Calculated properties

monoclinic CaZnIrO5 (C2/c) by r2SCAN shifted to the HSE06 gap → long-wavelength limit of the optical refractive index n_∞ 2.85, clamped-ion dielectric permittivity ε(∞) 8.10, refractive index at a wavelength of 589 nm 3.75, Δn (long-wavelength limit) 0.087, birefringence at a wavelength of 589 nm 0.693, lowest photon energy with direct absorption coefficient α_dir ≥ 1 μm⁻¹ 1.58 eV
Na3LaU2Te6 (C2/m) by r2SCAN+rVV10 → average partial charge on sodium by Bader partitioning 0.86 e, average partial charge on lanthanum by Bader partitioning 1.73 e, average partial charge on uranium by Bader partitioning 1.72 e, average partial charge on tellurium by Bader partitioning -1.29 e
rhombohedral TlAgFe2Cl8 (R-3) by r2SCAN+U+rVV10 → magnitude of m_s(Fe) with SOC 3.87 μ_B, magnitude of m_s(Cl) with SOC 0.14 μ_B
orthorhombic TaCuNiPd (Pmm2), superlattice with 2/2 periodicity by MS-PBEl → average DOS within approximately ±0.4 eV of the Fermi level 0.572 states/eV per atom
monoclinic HfTaBeSi (P21/m) by DFT (r2SCAN) → modulus of rigidity (G) 128 GPa, modulus of elasticity 309 GPa
trigonal AcAlSeO6 (P312) by DFT (r2SCAN) → average partial charge on aluminum by Bader partitioning 2.59 e, average partial charge on actinium by Bader partitioning 2.43 e, average partial charge on selenium by Bader partitioning 2.92 e, average partial charge on oxygen by Bader partitioning -1.32 e
monoclinic PbSn(PO4)2 (P21/c) by DFT (r2SCAN) → 46 component of the elastic stiffness tensor in Voigt notation 0.1 GPa
triclinic AsSBr (P-1) by RPA@r2SCAN (remark: doubtful: it includes the strain energy of another functional's geometry) → E_form -0.3 eV atom⁻¹
tetragonal WCoNi2 (I4/mmm) by DFT (r2SCAN) → average volume per atom 11 Å³/atom
monoclinic LaAsO3 (P21/m) by hybrid DFT (HSE06) → E_form -2.5 eV atom⁻¹
tetragonal Gd2Si2O7 (P41212), evaluated at temperature T = 600 K by DFT (r2SCAN) → lattice thermal conductivity κ_L in the a direction 2.4 W m-1 K-1, lattice thermal conductivity κ_l in the b direction 2.4 W m-1 K-1, LTC along the c-axis 2.6 W m-1 K-1
orthorhombic CuInO3 (Pnma) by r2SCAN+U → modulus of rigidity (G) 83 GPa, modulus of elasticity 218 GPa
orthorhombic Ba8Ag2Au3 (Cmmm) by DFT (r2SCAN) → interband ε_2 at 0.5 eV 69, interband ε_2 at 0.75 eV 31, interband ε_2 at 1 eV 27, interband ε_2 at 1.25 eV 19, interband ε_2 at 1.5 eV 10, interband ε_2 at 2 eV 3.7
rhombohedral GaAlO3 (R32) by DFT (r2SCAN) → largest ω_LO among the polar modes 812 cm-1
orthorhombic K2NaGaAs2 (Ibam), holes in the valence band by r2SCAN+SOC → absolute Seebeck coefficient S(T = 300 K) at doping level N = 1e+18 cm⁻³ 600 μV K⁻¹, absolute Seebeck coefficient S(T = 300 K) at doping level N = 1e+19 cm⁻³ 403 μV K⁻¹, absolute Seebeck coefficient S(T = 300 K) at doping level N = 1e+20 cm⁻³ 218 μV K⁻¹, absolute Seebeck coefficient S(T = 300 K) at doping level N = 1e+21 cm⁻³ 81 μV K⁻¹
orthorhombic Sc2Ni3Pt3 (Pmmm) by DFT (r2SCAN) → Sc 3d orbital occupancy per atom 2.0, scandium 3d band centre (filled states only, Fermi level at zero) -2.91 eV, Ni 3d orbital occupancy per atom 8.8, nickel 3d band centre (filled states only, Fermi level at zero) -1.67 eV, Pt 5d orbital occupancy per atom 9.0, platinum 5d band centre (filled states only, Fermi level at zero) -3.70 eV
monoclinic SrCuAlTe3 (P21/m) by r2SCAN+rVV10 → b-axis hole mass m_h,b 0.19 m_e, effective mass of holes in a direction inclined at 13° to [101] 1.9 m_e, effective mass of holes in a direction inclined at 9° to [10−1] 10 m_e
rhombohedral Ba3Cr2S6 (R-3c) by hybrid DFT (HSE06) → computed band-gap energy 2.1 eV
rhombohedral La6IO12 (R-3) by DFT (r2SCAN) → V_zz at the La nucleus -18.5 ×10²¹ V/m², asymmetry parameter of the electric field gradient at La 0.54, La NQCC (absolute value) 92.4 MHz, highest NQR transition frequency for La 19.2 MHz, V_zz at the I nucleus -1.21 ×10²¹ V/m², asymmetry parameter of the electric field gradient at I 0.00
tetragonal Pr2O2Te (1 0 0) (I4/mmm), slab thickness = 4.0 Å by DFT (r2SCAN) → maximum local spin moment 1.885 μ_B
monoclinic Ca2SiF8 (C2/m) by SCAN+rVV10 (remark: doubtful) → hole effective mass m_h* harmonically averaged over directions 3.422 m_e
La3ZnSi2 (Pnma) by DFT (r2SCAN) → bulk modulus K 52 GPa
tetragonal CuAsO4 (I-4) by LAK → electron effective mass 3.09 m_e
orthorhombic MgZn4Se4Te (Imm2) by BLYP → electron effective mass 0.11 m_e
monoclinic Sr4Ca3Au2 (C2/m) by DFT (r2SCAN) → bulk modulus K 20 GPa
tetragonal Ba2FeO3Br (P4/nmm) by hybrid DFT (HSE06) → size of the largest magnetic moment inside any iron atomic sphere 3.80 μ_B, size of the largest magnetic moment inside any oxygen atomic sphere 0.22 μ_B
monoclinic CuGaTeSe (Cc) by r2SCAN+rVV10 → 1D u_rms(Cu) at 0 K 0.052 Å, 1D u_rms(Ga) at 0 K 0.044 Å, 1D u_rms(Te) at 0 K 0.038 Å, 1D u_rms(Se) at 0 K 0.042 Å
monoclinic Cu2VTe3Se (Cm) by DFT (LDA) → average DOS within approximately ±0.2 eV of the Fermi level 0.611 states/eV per atom
monoclinic Y2Si2O7(110) contacted by fluorite-type NiSi2(111) by r2SCAN+rVV10 with HSE06 band edges (remark: this method failed a lab check: a barrier's change between two metals on one substrate) → Schottky barrier height for electrons 2.29 eV, Schottky barrier height for holes 4.33 eV
tetragonal Mg3Au2Ga (P4/mmm) by DFT (r2SCAN) → E_form -0.5 eV atom⁻¹
Yb4Bi2O (I4/mmm) by vdW-DF2 → average volume per atom 28 Å³/atom
tetragonal YTiNi (P4/nmm) by DFT (r2SCAN) → ħω_p 3.32 eV, v_F,rms 2.85 ×10⁵ m/s, ρ_0λ product 13.3 ×10⁻¹⁶ Ω m², min. plasma freq. 3.02 eV, max. plasma freq. 3.46 eV, ρλ product along the best axis 12.4 ×10⁻¹⁶ Ω m²